First-principles data

crystal, space group, system, functional, remark, result
Cd3STe2, Imm2, -, vdW-DF2, -, "shear modulus (VRH average) 11.86 GPa; E_VRH 31.83 GPa; Poisson's ratio (Voigt–Reuss–Hill average) 0.342; aggregate compressional wave velocity VP 3.176 km s⁻¹; speed of sound (shear waves, polycrystal) 1.555 km s⁻¹; Debye temperature ΘD from the average sound velocity 158.6 K"
Rb3NbSeTe3, R3m, "biaxially strained by +2.4% in the (0001) plane, cell otherwise fixed", DFT-HSE06, -, theoretical direct band gap 1.965 eV
InV(PO4)2, C2/m, T = 600 K, r2SCAN+U, -, median phonon mean free path for heat conduction 17 nm; κ-weighted median phonon speed 3.5 km s⁻¹; median relaxation time τ of the heat carriers 4.8 ps
NaLiTiCrSe4, P2, "m/n superlattice, m = 2, n = 2", DFT-PBEsol, doubtful, DOS near EF (about ±0.4 eV) 0.452 states/eV per atom
RbBaHgBi, F-43m, "(110) surface, 8.9 Å thick layer", DFT-r2SCAN, -, theoretical direct band gap 0.571 eV
BiNbO4, P-1, -, DFT-r2SCAN, -, second-order elastic constant C45 -4.7 GPa; second-order elastic constant C46 3.9 GPa; second-order elastic constant C56 8.2 GPa
MgRh3, I4/mmm, -, DFT-r2SCAN, -, ΔEf -0.2 eV per atom
VNiSi, Imma, -, DFT-PBEsol, -, lowest Γ-point phonon frequency excluding acoustic modes (imaginary reported as negative) 120.8 cm⁻¹; electron-phonon coupling parameter 0.292; average distance an electron travels between collisions at 300 K 4.067 nm
RaPt2O6, P-31m, -, DFT-r2SCAN, -, electric field gradient Vzz at Ra -24.2 ×10²¹ V/m²; Ra quadrupolar asymmetry parameter ηQ 0.00; electric field gradient Vzz at O -10.5 ×10²¹ V/m²; O quadrupolar asymmetry parameter ηQ 0.66; absolute value of eQV_zz/h at the oxygen nucleus 6.48 MHz; frequency of the uppermost O NQR line 1.81 MHz
Mg3In4Bi, C2/m, -, DFT-r2SCAN, -, In 5s electron count per atom (filled states) 1.4; barycentre of the filled part of the In 5s band referenced to the Fermi energy -4.97 eV; In 5p electron count per atom (filled states) 2.3; barycentre of the filled part of the In 5p band referenced to the Fermi energy -3.27 eV; Bi 6s electron count per atom (filled states) 1.9; barycentre of the filled part of the Bi 6s band referenced to the Fermi energy -11.10 eV
VZnAl2, P4/mmm, -, DFT-r2SCAN, -, "lightness (L*) 75; CIELAB a* (+ red, − green) 3; CIELAB b* (+ yellow, − blue) 2; C* (CIELAB color) 4"
Na2MnScTe4, P2/m, -, r2SCAN+rVV10, -, net spin moment 0.5 Bohr magnetons per atom
ThMnCoSn2, P4/nmm, (112) surface, DFT-r2SCAN, -, γ_surf 1.0 J m-2
Zn4SSe2Te, R3m, -, DFT (LDA), -, volume 18 A^3/atom
LaNi2SbAs, Cmcm, -, DFT-HSE06, -, theoretical bandgap energy 0.0 eV
Fm-3m PaAs(100) on P-4m2 HgCdTe2(001) [zincblende (100)], -, -, r2SCAN+rVV10, this method failed a lab check: work of separation, W_sep 0.98 J m-2
BaHgSbH, P3m1, -, r2SCAN+rVV10, -, me* in the ab plane 0.032 m0; me*[001] 0.32 m0
Ba3ScAl2O8, C2/m, -, DFT-r2SCAN, -, modulus of rigidity 59.7 GPa; modulus of elasticity 150 GPa; lateral contraction ratio ν 0.26; D_calc 5.05 g/cc; bulk modulus B 103 GPa; universal anisotropy index A^U 0.55
Fe3GaN, R-3m, -, DFT-r2SCAN, -, "lightness (L*) 72; CIELAB a* (+ red, − green) 3; CIELAB b* (+ yellow, − blue) 0.00; C* (CIELAB color) 3"
Bi6PuO12, R-3, -, DFT-r2SCAN, -, ΔE to next CB 0.00 eV; E(VB) − E(VB−1) 1.01 eV
amorphous In40O60, -, "Ag replacing In, mean of the individual site values", DFT-HSE06, this method failed its lab check; a learned potential made the glass; only 2 of 6 sites gave a value, effective on-site correlation energy U at charge 0 0.53 eV
Ca3Au4Al4, Immm, -, DFT-r2SCAN, -, second-order elastic constant C44 18.2 GPa; second-order elastic constant C55 20.0 GPa; second-order elastic constant C66 60.1 GPa
InBi3, C222, -, r2SCAN+rVV10, "metallic, and in good metals electrons carry most of the heat", K/μ 6.26; longitudinal sound velocity 2.50 km s⁻¹; S-wave velocity VS 0.91 km s⁻¹; average sound velocity 1.03 km s⁻¹; Debye temperature 97 K; minimum lattice thermal conductivity κ_min 0.24 W/m-K
SmMoO4Cl, C2/m, -, DFT-r2SCAN, -, second-order elastic constant C11 137 GPa; second-order elastic constant C12 38.4 GPa; second-order elastic constant C13 63.9 GPa; second-order elastic constant C22 156 GPa; second-order elastic constant C23 29.0 GPa; second-order elastic constant C33 124 GPa